{"compound": "K2NbO6Pa", "space_group": "P4mm", "method": "DFT-r2SCAN", "mean electron mass [m_e]": 4.10}
{"compound": "CoSeO3·H2O", "space_group": "P21/c", "method": "DFT-HSE06", "electronic permittivity": 3.13, "refractive index": 1.77, "birefringence": 0.151, "reflectance below the gap": 0.077, "electronic polarisability [Å³ per formula unit]": 8.56}
{"compound": "LaCu2SnN", "space_group": "Cmcm", "method": "DFT-r2SCAN", "states at the Fermi level [per eV per atom]": 0.26}
{"compound": "CaO4Ru", "space_group": "Pbcn", "method": "DFT-r2SCAN", "rms displacement along one axis at 0 K (Ca) [Å]": 0.051, "rms displacement along one axis at 0 K (Ru) [Å]": 0.036, "rms displacement along one axis at 0 K (O) [Å]": 0.062}
{"compound": "Ru2Co3Ga", "space_group": "Cmmm", "method": "PET-OMat-S (machine-learned potential)", "volume [Å³/atom]": 12.2}
{"compound": "Ba6PRh", "space_group": "R-3", "method": "DFT-r2SCAN", "field gradient's asymmetry (Ba)": 0.26, "field gradient's asymmetry (Rh)": 0.00}
{"compound": "erbium trialuminide", "space_group": "R-3m", "method": "DFT-r2SCAN", "volume [Å³/atom]": 18.7}
{"compound": "ordered Cs1.5Rb0.5PbSi", "space_group": "P1", "method": "DFT-HSE06", "computed band gap [eV]": 1.19}
{"compound": "P4PdSi4", "space_group": "P1", "method": "DFT-r2SCAN", "interband onset [eV]": 0.37, "sunlight absorbed by an opaque piece [%]": 57, "daylight through a 10 nm film [%]": 29, "width of hyperbolic range [eV]": 0.00, "mean interband ε2 from 800 to 2500 nm": 9.7}
{"compound": "Co8V (110)", "space_group": "I4/mmm", "system": "20.9 Å thick", "method": "MEAM (force field)", "surface energy [J/m2]": 2.20}
{"compound": "L12 Fe3Pt", "space_group": "Pm-3m", "method": "DFT-r2SCAN", "remark": "has imaginary modes; without LO-TO splitting", "top optical phonon [cm-1]": 276}
{"compound": "BaCaFeSe3", "space_group": "Cmcm", "method": "r2SCAN+rVV10", "hole mass (along b) [m_e]": 2.0, "hole mass (along a) [m_e]": 4.9, "hole mass (along c) [m_e]": 14}
{"compound": "Br6CsTc", "space_group": "R-3m", "method": "DFT-r2SCAN", "energy of formation [eV/atom]": -0.90}
{"compound": "CoN5Zr4", "space_group": "I4/m", "system": "ferromagnetically ordered", "method": "r2SCAN+rVV10", "density of states within about 0.4 eV of the Fermi level [states/eV per atom]": 0.253, "spin polarisation near the Fermi level [%]": -8.34, "largest spin moment on one atom [μB]": 2.130}
{"compound": "NiRh2Y4", "space_group": "R-3m", "method": "DFT-r2SCAN", "unscreened plasma energy of free electrons [eV]": 4.00, "least unscreened plasma energy over polarisations [eV]": 3.84, "lowest plasmon [eV]": 11.25, "plasmonic quality −ε1/ε2 at 633 nm": 0.25, "sunlight absorbed by an opaque piece [%]": 45, "daylight through a 10 nm film [%]": 38}
{"compound": "Pt2RbSe3", "space_group": "R-3m", "method": "HSE06 with spin–orbit coupling", "undoped Seebeck coefficient with scattering by density of states (900 K) [μV/K]": -842}
{"compound": "GaCr3S5", "space_group": "P1", "method": "DFT-r2SCAN", "bulk modulus [GPa]": 50}
{"compound": "C16H14BrCuN2O", "space_group": "P-1", "method": "r2SCAN+rVV10", "mean Bader charge (N) [e]": -1.32, "mean Bader charge (H) [e]": 0.06, "mean Bader charge (Cu) [e]": 0.66, "mean Bader charge (C) [e]": 0.18, "mean Bader charge (O) [e]": -1.21, "mean Bader charge (Br) [e]": -0.57}
{"compound": "CoPd2Y6", "space_group": "P21/c", "method": "DFT-r2SCAN", "mean Bader basin volume (Y) [Å³]": 21.9, "mean Bader basin volume (Co) [Å³]": 29.3, "mean Bader basin volume (Pd) [Å³]": 37.6}
{"compound": "Al2NP", "space_group": "R3m", "method": "DFT-PBEsol", "lowest optical phonon at the zone centre (negative if imaginary) [cm⁻¹]": 72.63}
{"compound": "I8In2Pb", "space_group": "C2/m", "method": "r2SCAN+rVV10", "mean electron mass [m_e]": 0.54}
{"compound": "Sm2O3", "space_group": "C2/m", "method": "rVV10", "energy of formation [eV/atom]": -3.61, "measured": "formation enthalpy -433.9 kcal/mol, or -3.763 eV/atom (monoclinic, 298.15 K)"}
{"compound": "ordered Cd0.75Zn0.25S", "space_group": "P-43m", "method": "DFT-r2SCAN", "field gradient Vzz (Cd) [×10²¹ V/m²]": 3.61, "field gradient's asymmetry (Cd)": 0.00, "field gradient Vzz (Zn) [×10²¹ V/m²]": 0.00, "field gradient Vzz (S) [×10²¹ V/m²]": 1.56, "field gradient's asymmetry (S)": 0.00, "quadrupole coupling size (S) [MHz]": 2.62}
{"compound": "Mg4N12P6S", "space_group": "I-43m", "method": "DFT-r2SCAN", "vibrational free energy (50 K) [meV/atom]": 106, "vibrational free energy (100 K) [meV/atom]": 105, "vibrational free energy (200 K) [meV/atom]": 101, "vibrational free energy (298 K) [meV/atom]": 92, "vibrational free energy (600 K) [meV/atom]": 35, "vibrational free energy (1000 K) [meV/atom]": -90}